Task: estimate the r²SCAN result for the 121Sb Mössbauer spectrum of Ta6RhSb in Pm-3.
Answer: isomer shift against InSb (Sb) 3.44 mm/s and quadrupole coupling (Sb) 0.00 mm/s

Task: estimate the r²SCAN result for antimony-121 Mössbauer spectra of BiGaSbO6 in P-31c, trigonal.
Answer: isomer shift against InSb (Sb) 7.88 mm/s, quadrupole coupling (Sb) -2.13 mm/s, field gradient Vzz (Sb) 4.86 ×10²¹ V/m² and field gradient's asymmetry (Sb) 0.00

Q: What does r²SCAN give for antimony-121 Mössbauer spectra of La2Ni2Sb in P4/mbm, tetragonal?
A: The isomer shift against InSb (Sb) is 1.22 mm/s, the quadrupole coupling (Sb) is 8.58 mm/s, the field gradient Vzz (Sb) is -19.6 ×10²¹ V/m² and the field gradient's asymmetry (Sb) is 0.00.

Task: estimate the r²SCAN+rVV10 result for antimony-121 Mössbauer spectra of Sc4Bi2SbSe in P2/m, monoclinic.
Answer: isomer shift against InSb (Sb) 1.52 mm/s, quadrupole coupling (Sb) -0.30 mm/s, field gradient Vzz (Sb) 0.69 ×10²¹ V/m² and field gradient's asymmetry (Sb) 0.71

Q: What does r²SCAN give for antimony-121 Mössbauer spectra of cubic Ba2BiSbO6?
A: The isomer shift against InSb (Sb) is 7.54 mm/s and the quadrupole coupling (Sb) is 0.00 mm/s.

Task: estimate the r²SCAN result for antimony-121 Mössbauer spectra of Y6SbS5 in C2/m, monoclinic.
Answer: isomer shift against InSb (Sb) 1.78 mm/s and quadrupole coupling (Sb) 0.20 mm/s

Q: What does r²SCAN+rVV10 give for antimony-121 Mössbauer spectra of Rb2CaYbSb2 in P-4m2, tetragonal?
A: The isomer shift against InSb (Sb) is 1.35 mm/s, the quadrupole coupling (Sb) is -1.92 mm/s, the field gradient Vzz (Sb) is 4.38 ×10²¹ V/m² and the field gradient's asymmetry (Sb) is 0.05.

Task: estimate the r²SCAN+rVV10 result for antimony-121 Mössbauer spectra of CsKNaSb in P-3m1, trigonal.
Answer: isomer shift against InSb (Sb) 1.01 mm/s, quadrupole coupling (Sb) 0.39 mm/s, field gradient Vzz (Sb) -0.90 ×10²¹ V/m² and field gradient's asymmetry (Sb) 0.00

Task: estimate the r²SCAN result for antimony-121 Mössbauer spectra of LiAcSbH in P3m1, trigonal.
Answer: isomer shift against InSb (Sb) 1.77 mm/s, quadrupole coupling (Sb) -0.49 mm/s, field gradient Vzz (Sb) 1.12 ×10²¹ V/m² and field gradient's asymmetry (Sb) 0.00

Task: estimate the r²SCAN+rVV10 result for antimony-121 Mössbauer spectra of Ba3Sr3Sb2As4 in P-62m, hexagonal.
Answer: isomer shift against InSb (Sb) 0.51 mm/s, quadrupole coupling (Sb) -19.87 mm/s, field gradient Vzz (Sb) 45.3 ×10²¹ V/m² and field gradient's asymmetry (Sb) 0.00

Task: estimate the r²SCAN result for antimony-121 Mössbauer spectra of Zr6SnSb2 in P-62m, hexagonal.
Answer: isomer shift against InSb (Sb) 2.29 mm/s, quadrupole coupling (Sb) -2.33 mm/s, field gradient Vzz (Sb) 5.32 ×10²¹ V/m² and field gradient's asymmetry (Sb) 0.00

Task: estimate the r²SCAN result for antimony-121 Mössbauer spectra of SrPd5Sb2 in Immm, orthorhombic.
Answer: isomer shift against InSb (Sb) 1.58 mm/s, quadrupole coupling (Sb) -6.80 mm/s, field gradient Vzz (Sb) 15.5 ×10²¹ V/m² and field gradient's asymmetry (Sb) 0.84